CuBS₂ in I4̄2d by PBEsol -> volume of the unit cell 220.5 Å³, number of atoms in the cell 16, volume per atom 13.78 Å³
Fe₆CuSn₄ in R3̄m by PBEsol -> volume of the unit cell (hexagonal axes) 493.1 Å³, number of atoms in the cell 33, volume per atom 14.94 Å³
skutterudite cobalt triantimonide by PBE0 -> volume of the unit cell (32 atoms) 729.9 Å³
Mn₂Pd₅Sn in Pbam by r²SCAN -> volume of the unit cell (16 atoms) 249.3 Å³
Ta₉Nb₂ in C2/m by r²SCAN -> volume of the unit cell 398.2 Å³, number of atoms in the cell 22
Zr₁₅WO₉N₁₆ in R3 by r²SCAN -> volume of the unit cell (hexagonal axes) 1597 Å³, number of formula units Z 3
PtGaSi in P4/nmm by r2SCAN+rVV10 -> volume of the unit cell 98.86 Å³, number of formula units Z 2, volume per atom 16.48 Å³
PtCoCu2 in I-4m2 by PBEsol -> volume of the unit cell (8 atoms) 97.29 Å³, volume per atom 12.16 Å³
AgTa₂Sb₃ in P4̄m2 by PET-OMat-S (machine-learned potential) -> volume of the unit cell (6 atoms) 127.4 Å³, volume per atom 21.23 Å³
Ti3Rh4Al8 in Fm-3m by r²SCAN -> volume of the unit cell (Z = 8) 1769 Å³, volume per atom 14.74 Å³
SrPbHfTiO₆ in I4̄ by LDA -> volume of the unit cell 248.3 Å³, number of formula units Z 2
ZnSnO₃ (zinc tin trioxide) in Pnma by rigid-ion Morse (force field) -> volume of the unit cell (20 atoms) 219.6 Å³